Formula & Symmetry & Method & one-dimensional root-mean-square displacement of arsenic at 0 K [pm] & one-dimensional root-mean-square displacement of arsenic at 300 K [pm] & one-dimensional root-mean-square displacement of cadmium at 0 K [pm] & one-dimensional root-mean-square displacement of cadmium at 300 K [pm] \\
\hline
CdAs2 & I4122 & r2SCAN & 4.3 & 10.3 & 4.7 & 13.8 \\